Simulation summary

ordered Cd0.75Zn0.25Te (space group I-42m)
functional: r2SCAN+rVV10
unit-cell volume: 525.3 Å³
number of atoms in the cell: 16

Ba4CaHg2Si2 (space group I4/mcm)
functional: r2SCAN+rVV10
unit-cell volume: 1241 Å³
number of formula units Z: 4
volume per atom: 34.47 Å³

SnO2 (space group Ima2)
functional: r2SCAN
unit-cell volume: 628.0 Å³
number of formula units Z: 8

Ho2BaTe4 (space group Pnma)
functional: r2SCAN+rVV10
unit-cell volume: 974.4 Å³
number of atoms in the cell: 28
volume per atom: 34.80 Å³

SnTa2TiS8 (space group P2/m)
functional: r2SCAN+D3(BJ)-ATM
unit-cell volume: 250.3 Å³
number of formula units Z: 1

Al3Co (space group P4/mmm)
functional: EAM (force field)
unit-cell volume (Z = 1): 60.79 Å³

TiHfSi4 (space group Amm2)
functional: MACE-MPA-0 (machine-learned potential)
unit-cell volume: 182.7 Å³
number of formula units Z: 2

NbHfCN (space group P4/mmm)
functional: PET-OMat-S (machine-learned potential)
unit-cell volume (4 atoms): 46.42 Å³